We ran r2SCAN on Ba2Pd2Si (space group Fdd2) and found that its C_abs/V of a small sphere in water (400–700 nm) is 21 μm²/μm³ and its C_abs/V of a small sphere in water (700–1350 nm) is 4.5 μm²/μm³.